At the DFT (r2SCAN) level, monoclinic HfTi₄N [C2/c] shows an enthalpy of formation of -0.7 eV atom⁻¹. At the DFT (r2SCAN) level, tetragonal SmGdV₂O₈ [I-4m2] shows an average volume per atom of 14 Å3/atom. At the r2SCAN+U level, ZnFeSi2O6 [C2/c] shows an elastic constant C44 of 65.5 GPa, an elastic constant C55 of 48.8 GPa, an elastic constant C66 of 59.5 GPa, an elastic constant C15 of 21.9 GPa, an elastic constant C25 of 19.6 GPa and an elastic constant C35 of 30.3 GPa. At the DFT (r2SCAN) level, the (01-11) surface of Ba10(PO4)6S [P-3] (ending in O over Ba, O, O, PO, Ba, O, Ba, O, P and BaO3) shows a perpendicular relaxation of the outermost oxygen atoms away from the slab's central plane of -0.08 Å.